Computed values

When tetragonal BaIrZn$_2$Ga (#123) is calculated with r²SCAN, the mean Bader basin volume (Ba) is 27.7 Å³, the mean Bader basin volume (Ir) is 26.5 Å³, the mean Bader basin volume (Zn) is 19.8 Å³ and the mean Bader basin volume (Ga) is 21.1 Å³.

When monoclinic CoIr (#12) is calculated with r²SCAN, the mean Bader basin volume (Co) is 9.9 Å³ and the mean Bader basin volume (Ir) is 15.7 Å³.

We ran r²SCAN on half-Heusler TiNiSn and found that its mean Bader basin volume (Ti) is 11.2 Å³, its mean Bader basin volume (Ni) is 17.1 Å³ and its mean Bader basin volume (Sn) is 23.2 Å³.

When monoclinic La$_3$Pt$_3$In$_8$ (#12) is calculated with r²SCAN, the mean Bader basin volume (La) is 23.3 Å³, the mean Bader basin volume (Pt) is 27.1 Å³ and the mean Bader basin volume (In) is 22.7 Å³.

When rhombohedral Na$_6$IF$_{12}$ (#148) is calculated with r²SCAN, the mean Bader basin volume (Na) is 8.6 Å³, the mean Bader basin volume (I) is 10.5 Å³ and the mean Bader basin volume (F) is 18.0 Å³.

We ran r²SCAN on monoclinic Sr$_2$WO$_5$ (#15) and found that its mean Bader basin volume (Sr) is 17.2 Å³, its mean Bader basin volume (W) is 8.7 Å³ and its mean Bader basin volume (O) is 14.8 Å³.

We ran r²SCAN on ferruccite (NaBF4) (Cmcm) and found that its mean Bader basin volume (Na) is 8.2 Å³, its mean Bader basin volume (B) is 1.0 Å³ and its mean Bader basin volume (F) is 15.1 Å³.

We ran r²SCAN on triclinic CsAlSi$_3$O$_8$ (#2) and found that its mean Bader basin volume (Cs) is 35.6 Å³, its mean Bader basin volume (Al) is 3.5 Å³, its mean Bader basin volume (Si) is 2.8 Å³ and its mean Bader basin volume (O) is 18.2 Å³.

We ran r²SCAN on AlBiO8P2 (C2/m, No. 12) and found that its mean Bader basin volume (Bi) is 17.5 Å³, its mean Bader basin volume (Al) is 3.2 Å³, its mean Bader basin volume (P) is 2.8 Å³ and its mean Bader basin volume (O) is 14.3 Å³.

When trigonal Nb$_3$Fe$_8$Al (#156) is calculated with r²SCAN, the mean Bader basin volume (Nb) is 14.9 Å³, the mean Bader basin volume (Fe) is 13.1 Å³ and the mean Bader basin volume (Al) is 10.8 Å³.

When Ca16Mg12Zn (Cm) is calculated with r²SCAN, the mean Bader basin volume (Ca) is 20.5 Å³, the mean Bader basin volume (Mg) is 46.6 Å³ and the mean Bader basin volume (Zn) is 50.6 Å³.

When tetragonal TiPd$_{14}$Cu (#123) is calculated with r²SCAN, the mean Bader basin volume (Ti) is 9.3 Å³, the mean Bader basin volume (Pd) is 15.3 Å³ and the mean Bader basin volume (Cu) is 11.2 Å³.

When monoclinic Am$_2$OI$_3$ (#12) is calculated with r2SCAN+rVV10, the mean Bader basin volume (Am) is 22.3 Å³, the mean Bader basin volume (O) is 15.3 Å³ and the mean Bader basin volume (I) is 44.1 Å³.

We ran r2SCAN+U on triclinic Fe$_9$(PO$_4$)$_8$ (#2) and found that its mean Bader basin volume (Fe) is 9.4 Å³, its mean Bader basin volume (P) is 2.8 Å³ and its mean Bader basin volume (O) is 15.6 Å³.

We ran r²SCAN on TaP2O7 (Pa-3) and found that its mean Bader basin volume (Ta) is 10.6 Å³, its mean Bader basin volume (P) is 2.7 Å³ and its mean Bader basin volume (O) is 17.2 Å³.

We ran r²SCAN on hexagonal SrCu$_2$Au$_3$ (#191) and found that its mean Bader basin volume (Sr) is 18.8 Å³, its mean Bader basin volume (Cu) is 13.7 Å³ and its mean Bader basin volume (Au) is 22.8 Å³.

We ran r²SCAN on orthorhombic Ca$_2$FeN$_2$ (#62) and found that its mean Bader basin volume (Ca) is 13.5 Å³, its mean Bader basin volume (Fe) is 17.0 Å³ and its mean Bader basin volume (N) is 17.6 Å³.

When orthorhombic KCuAm$_2$Se$_4$ (#63) is calculated with r2SCAN+rVV10, the mean Bader basin volume (K) is 21.0 Å³, the mean Bader basin volume (Cu) is 14.5 Å³, the mean Bader basin volume (Am) is 21.1 Å³ and the mean Bader basin volume (Se) is 33.3 Å³.

When triclinic C$_{12}$H$_{11}$Br$_2$NO$_4$ (#2) is calculated with r2SCAN+rVV10, the mean Bader basin volume (C) is 8.8 Å³, the mean Bader basin volume (H) is 6.2 Å³, the mean Bader basin volume (O) is 16.7 Å³, the mean Bader basin volume (N) is 10.2 Å³ and the mean Bader basin volume (Br) is 34.7 Å³.

When monoclinic Zn$_3$OF$_4$ (#9) is calculated with r²SCAN, the mean Bader basin volume (Zn) is 9.3 Å³, the mean Bader basin volume (O) is 14.9 Å³ and the mean Bader basin volume (F) is 12.5 Å³.

When orthorhombic C$_2$H$_8$Br$_2$N$_2$Zn (#46) is calculated with r2SCAN+rVV10, the mean Bader basin volume (N) is 12.8 Å³, the mean Bader basin volume (H) is 4.9 Å³, the mean Bader basin volume (Zn) is 12.6 Å³, the mean Bader basin volume (C) is 7.4 Å³ and the mean Bader basin volume (Br) is 37.4 Å³.

When monoclinic LiCuZrS$_3$ (#11) is calculated with r²SCAN, the mean Bader basin volume (Li) is 3.6 Å³, the mean Bader basin volume (Cu) is 12.1 Å³, the mean Bader basin volume (Zr) is 12.7 Å³ and the mean Bader basin volume (S) is 25.3 Å³.

When tetragonal Ti$_2$Fe$_2$Ir$_2$ZnAl (#115) is calculated with r²SCAN, the mean Bader basin volume (Ti) is 8.9 Å³, the mean Bader basin volume (Fe) is 13.3 Å³, the mean Bader basin volume (Ir) is 23.2 Å³, the mean Bader basin volume (Zn) is 11.2 Å³ and the mean Bader basin volume (Al) is 5.2 Å³.

We ran r2SCAN+rVV10 on monoclinic La$_6$As$_5$Te (#12) and found that its mean Bader basin volume (La) is 23.2 Å³, its mean Bader basin volume (As) is 36.2 Å³ and its mean Bader basin volume (Te) is 40.7 Å³.

When monoclinic C$_{21}$H$_{14}$O$_2$S (#4) is calculated with r2SCAN+rVV10, the mean Bader basin volume (C) is 10.5 Å³, the mean Bader basin volume (H) is 6.5 Å³, the mean Bader basin volume (O) is 17.9 Å³ and the mean Bader basin volume (S) is 24.6 Å³.

We ran r²SCAN on orthorhombic Rh$_3$Ge$_2$ (#63) and found that its mean Bader basin volume (Rh) is 15.9 Å³ and its mean Bader basin volume (Ge) is 12.6 Å³.

We ran r2SCAN+rVV10 on BaYAlSe4 (P21/m) and found that its mean Bader basin volume (Ba) is 27.6 Å³, its mean Bader basin volume (Y) is 15.9 Å³, its mean Bader basin volume (Al) is 5.5 Å³ and its mean Bader basin volume (Se) is 36.1 Å³.

When trigonal ZrCu$_2$As$_2$ (#164) is calculated with r²SCAN, the mean Bader basin volume (Zr) is 14.3 Å³, the mean Bader basin volume (Cu) is 13.4 Å³ and the mean Bader basin volume (As) is 22.3 Å³.

When rhombohedral GaMo$_4$Se$_8$ (#160) is calculated with r²SCAN, the mean Bader basin volume (Ga) is 14.7 Å³, the mean Bader basin volume (Mo) is 14.2 Å³ and the mean Bader basin volume (Se) is 24.7 Å³.

When orthorhombic PrSi$_2$P$_6$ (#36) is calculated with r²SCAN, the mean Bader basin volume (Pr) is 20.9 Å³, the mean Bader basin volume (Si) is 8.6 Å³ and the mean Bader basin volume (P) is 24.7 Å³.

When orthorhombic Ce$_2$W$_2$N$_5$H (#38) is calculated with r²SCAN, the mean Bader basin volume (Ce) is 17.1 Å³, the mean Bader basin volume (W) is 10.5 Å³, the mean Bader basin volume (N) is 11.9 Å³ and the mean Bader basin volume (H) is 6.0 Å³.

When BaBS3 (P1) is calculated with r2SCAN+rVV10, the mean Bader basin volume (Ba) is 27.4 Å³, the mean Bader basin volume (B) is 4.6 Å³ and the mean Bader basin volume (S) is 30.9 Å³.